rhombohedral cobalt palladium silicide CoPdSi4 (space group R-3m) by GGA-PBEsol => cell volume V (hexagonal axes) 253.4 Å³, number of formula units Z 3
rhombohedral cesium thallium strontium iodide Cs3Tl3SrI8 (space group R-3m) by r2SCAN+rVV10 => cell volume V (hexagonal axes, Z = 3) 2300 Å³, volume per atom 51.11 Å³
Hf4SnS7Se3 (space group P3m1) by PET-OMat-S+D3(BJ) (machine-learned potential) => cell volume V 339.4 Å³, number of atoms in the cell 15, volume per atom 22.63 Å³
rhombohedral PbSnSSe (space group R3m) by PET-OMAD-S (machine-learned potential) => cell volume V (hexagonal axes, 48 atoms) 1248 Å³, volume per atom 25.99 Å³
rhombohedral hafnium nitride Hf3N4 (space group R-3m) by GGA-PBE => cell volume V (hexagonal axes, Z = 3) 255.8 Å³
orthorhombic strontium copper oxide Sr2CuO3 (space group Immm) by vdW-DF-C09 => cell volume V (Z = 2) 171.8 Å³
orthorhombic calcium palladium gold silicide CaPdAuSi2 (space group F222) by GGA-PBEsol => cell volume V (Z = 4) 355.3 Å³, volume per atom 17.76 Å³
tetragonal Ni-In compound Ni3In (space group I4/mmm) by PET-OMat-S (machine-learned potential) => cell volume V 103.8 Å³, number of atoms in the cell 8
orthorhombic hafnium zirconium titanium arsenide Hf3ZrTi4As4 (space group Amm2) by r²SCAN => cell volume V 416.4 Å³, number of formula units Z 2, volume per atom 17.35 Å³
rhombohedral Hf6ON (space group R-3) by optB86b-vdW => cell volume V (hexagonal axes, 24 atoms) 409.4 Å³
Sr2AuP (space group R3m) by GGA-PBEsol => cell volume V (hexagonal axes) 366.6 Å³, number of formula units Z 3, volume per atom 30.55 Å³
rhombohedral potassium barium gallium germanide K2Ba2GaGe2 (space group R-3m) by r²SCAN => cell volume V (hexagonal axes) 790.6 Å³, number of atoms in the cell 21
Cs12Hg11ZnSb12Se36 (space group Cm) by HSEsol => cell volume V 4550 Å³, number of formula units Z 2
rhombohedral Fe-Sn compound Fe3Sn2 (space group R-3m) by GGA-PBEsol => cell volume V (hexagonal axes) 463.2 Å³, number of atoms in the cell 30
orthorhombic CaTiO3 (space group Pnma) by r2SCAN+U+rVV10 => cell volume V (20 atoms) 221.8 Å³
tetragonal BaAgAsO4 (space group P-42c) by GGA-PBEsol => cell volume V 289.9 Å³, number of atoms in the cell 14